Q: What does r²SCAN give for SrCu2(TeO3)2Cl2 (space group P21) (at 300 K)?
A: The median free path (heat carriers) is 24 nm, the median speed (heat carriers) is 2.1 km/s and the median lifetime (heat carriers) is 11 ps.

Q: What does r²SCAN+U give for MoNbSnO6 (space group P4_2nm, #102) (at 300 K)?
A: The median free path (heat carriers) is 81 nm, the median speed (heat carriers) is 3.6 km/s and the median lifetime (heat carriers) is 19 ps.

Q: What does r²SCAN give for Ca5Si2N6 (space group C2/c, #15) (at 600 K)?
A: The median free path (heat carriers) is 1.2 nm, the median speed (heat carriers) is 2.2 km/s and the median lifetime (heat carriers) is 0.58 ps.

Task: estimate the r²SCAN result for WLa3O6Cl3 (space group P6_3/m, #176) (at 300 K).
Answer: median free path (heat carriers) 26 nm, median speed (heat carriers) 2.6 km/s and median lifetime (heat carriers) 10 ps

Task: estimate the r²SCAN result for bismuth scandate (space group Pnma, #62) (at 300 K).
Answer: median free path (heat carriers) 19 nm, median speed (heat carriers) 2.5 km/s and median lifetime (heat carriers) 9.6 ps

Task: estimate the r²SCAN+U result for cobalt(III) oxide (space group Pbca, #61) (at 600 K).
Answer: median free path (heat carriers) 45 nm, median speed (heat carriers) 4.9 km/s and median lifetime (heat carriers) 8.0 ps

Task: estimate the r²SCAN result for Ti2ZnMgO6 (space group R3, #146) (at 600 K).
Answer: median free path (heat carriers) 19 nm, median speed (heat carriers) 4.1 km/s and median lifetime (heat carriers) 3.6 ps

Q: What does r²SCAN give for Co21Ge2B6 (space group Fm-3m, #225) (at 300 K)?
A: The median free path (heat carriers) is 50 nm, the median speed (heat carriers) is 2.9 km/s and the median lifetime (heat carriers) is 12 ps.

Q: What does r²SCAN give for TiZr2Ba3O9 (space group P-3m1, #164) (at 300 K)?
A: The median free path (heat carriers) is 5.4 nm, the median speed (heat carriers) is 3.2 km/s and the median lifetime (heat carriers) is 3.1 ps.

Q: What does r²SCAN give for AgSb5O13 (space group Cmcm, #63) (at 600 K)?
A: The median free path (heat carriers) is 3.8 nm, the median speed (heat carriers) is 2.4 km/s and the median lifetime (heat carriers) is 1.6 ps.

Task: estimate the r²SCAN+rVV10 result for NbAu3Te4 (space group P-43m, #215) (at 300 K).
Answer: median free path (heat carriers) 160 nm, median speed (heat carriers) 1.3 km/s and median lifetime (heat carriers) 93 ps

Q: What does r²SCAN give for double perovskite RuHoSr2O6 (at 300 K)?
A: The median free path (heat carriers) is 22 nm, the median speed (heat carriers) is 2.8 km/s and the median lifetime (heat carriers) is 8.4 ps.

Q: What does r²SCAN give for TbOCl (space group P4/nmm) (at 600 K)?
A: The median free path (heat carriers) is 3.9 nm, the median speed (heat carriers) is 2.6 km/s and the median lifetime (heat carriers) is 1.7 ps.

Q: What does r²SCAN give for dizirconium silicide (space group I4/mcm, #140) (at 600 K)?
A: The median free path (heat carriers) is 91 nm, the median speed (heat carriers) is 3.5 km/s and the median lifetime (heat carriers) is 25 ps.

Q: What does r²SCAN give for Sn3BaO4 (space group P-62c, #190) (at 600 K)?
A: The median free path (heat carriers) is 18 nm, the median speed (heat carriers) is 2.1 km/s and the median lifetime (heat carriers) is 8.9 ps.

Task: estimate the r²SCAN result for SnSrLi2S4 (space group I-42m, #121) (at 600 K).
Answer: median free path (heat carriers) 7.6 nm, median speed (heat carriers) 2.4 km/s and median lifetime (heat carriers) 2.8 ps

Q: What does r²SCAN give for sodium cadmium phosphate (space group Pnma, #62) (at 300 K)?
A: The median free path (heat carriers) is 20 nm, the median speed (heat carriers) is 2.5 km/s and the median lifetime (heat carriers) is 6.6 ps.

Q: What does r²SCAN+rVV10 give for ScYLa2Se6 (space group P2_1/c, #14) (at 300 K)?
A: The median free path (heat carriers) is 8.9 nm, the median speed (heat carriers) is 1.6 km/s and the median lifetime (heat carriers) is 6.2 ps.

Task: estimate the r²SCAN result for AuSrO2 (space group C2/m, #12) (at 300 K).
Answer: median free path (heat carriers) 28 nm, median speed (heat carriers) 1.9 km/s and median lifetime (heat carriers) 16 ps

Task: estimate the r²SCAN result for Cu2ZnSnSeS3 (space group P1) (at 300 K).
Answer: median free path (heat carriers) 220 nm, median speed (heat carriers) 2.6 km/s and median lifetime (heat carriers) 79 ps

Q: What does r²SCAN+U give for Fe2BP3O12 (space group P6_3/m, #176) (at 600 K)?
A: The median free path (heat carriers) is 22 nm, the median speed (heat carriers) is 3.9 km/s and the median lifetime (heat carriers) is 6.2 ps.

Task: estimate the r²SCAN+rVV10 result for GeTeSe (space group P1, #1) (at 300 K).
Answer: median free path (heat carriers) 14 nm, median speed (heat carriers) 1.5 km/s and median lifetime (heat carriers) 9.0 ps

Task: estimate the r²SCAN result for Cu2AgSbSe4 (space group I-42m, #121) (at 300 K).
Answer: median free path (heat carriers) 30 nm, median speed (heat carriers) 1.6 km/s and median lifetime (heat carriers) 18 ps

Task: estimate the r²SCAN+rVV10 result for InGeS3 (space group C2/m, #12) (at 600 K).
Answer: median free path (heat carriers) 5.1 nm, median speed (heat carriers) 2.1 km/s and median lifetime (heat carriers) 2.1 ps